DFT results

| crystal | symmetry | system | functional | remark | result | observed |
|---|---|---|---|---|---|---|
| C15 ZrW₂ (111)/rhombohedral NdAlO₃ (0001) stack, fit 3 | - | - | r²SCAN+rVV10 | this method failed a lab check: work of separation | work of separation 2.40 J/m² | - |
| CsPb | I4₁/acd, tetragonal | at 300 K | r2SCAN meta-GGA | - | lattice thermal conductivity 0.19 W/(m K); isotopically pure lattice thermal conductivity 0.19 W/(m K); lattice thermal conductivity in 100 nm grains 0.17 W/(m K); lattice thermal diffusivity 0.22 mm²/s; isochoric heat capacity 0.84 MJ/(m³ K); heat capacity weighted anharmonic linewidth percent of frequency 5.6 | - |
| Bi₆ScNb₃O₁₈ | P1, triclinic | - | r2SCAN meta-GGA | - | energy above hull 0.0 meV/atom; cohesive energy 5.33 eV/atom; density 7.91 g/cm³; formation energy with spin-orbit coupling -2.078 eV/atom | - |
| Hg₄MnTe₅ | I-4, tetragonal | - | r²SCAN+rVV10 | - | mean Bader charge (Hg) 0.17 e; mean Bader charge (Mn) 0.95 e; mean Bader charge (Te) -0.33 e | - |
| Zr₂RuGa₃ | P6₃/mmc, hexagonal | - | r2SCAN meta-GGA | - | mean interband ε2 from 800 to 2500 nm 34 | - |
| Th₂Re₂Si₂C | C2/m, monoclinic | - | r2SCAN meta-GGA | - | elastic constant (C44) 70.4 GPa; elastic constant (C55) 76.2 GPa; elastic constant (C66) 105 GPa; elastic constant (C15) -32.0 GPa; elastic constant (C25) -14.1 GPa; elastic constant (C35) 28.3 GPa | - |
| IrGeAs | P2₁/c, monoclinic | - | G0W0 from HSE06 with spin-orbit coupling | - | inversion energy by G0W0 (negative if inverted) 0.99 eV; margin of the class by G0W0 0.99 eV | - |
| BaCaWF₇ | P2₁/c, monoclinic | - | r²SCAN+U | - | electrons per atom (filled shells, Ba 5p) 6.0; band centre from the valence band top (filled shells, Ba 5p) -11.72 eV; electrons per atom (filled shells, W 5d) 3.8; band centre from the valence band top (filled shells, W 5d) -2.46 eV; electrons per atom (filled shells, F 2p) 5.7; band centre from the valence band top (filled shells, F 2p) -4.83 eV | - |
| Ca₃Al | Pm-3m, cubic | - | r2SCAN meta-GGA | - | density 1.92 g/cm³; energy above competing phases 120 meV/atom; cohesive energy 2.51 eV/atom; states at Fermi level 0.95 per eV per atom | Ca3Al (amorphous): density = 1.8 g/cm³ |
| Ni₅PdPt₆ | Cmmm, orthorhombic | - | r2SCAN meta-GGA | - | electrons per atom (filled shells, Ni 3d) 8.7; band centre from the Fermi level (filled shells, Ni 3d) -2.10 eV; electrons per atom (filled shells, Pd 4d) 9.3; band centre from the Fermi level (filled shells, Pd 4d) -3.10 eV; electrons per atom (filled shells, Pt 5d) 9.0; band centre from the Fermi level (filled shells, Pt 5d) -3.61 eV | - |
| Cu₃Au₃Al₂ | Pmmm, orthorhombic | - | r2SCAN meta-GGA | - | formation energy -0.21 eV/atom | - |
| L12 FePd₃ | - | at 300 K | r2SCAN meta-GGA | metallic, and in good metals electrons carry most of the heat; the lattice part leaves out scattering by electrons, so may be too high | lattice thermal conductivity 4.8 W/(m K); isotopically pure lattice thermal conductivity 4.8 W/(m K); lattice thermal conductivity in 100 nm grains 3.9 W/(m K); lattice thermal diffusivity 1.7 mm²/s; isochoric heat capacity 2.75 MJ/(m³ K); heat capacity weighted anharmonic linewidth percent of frequency 2.8 | - |